Simulation summary

Gd2H2BrCl3 [P3m1]
functional: r2SCAN+rVV10
distance to the next valence band of its spin: 0.26 eV

tetragonal PtRhSnO₆ [P4₂nm]
functional: r2SCAN
distance to the next valence band of its spin: 0.00 eV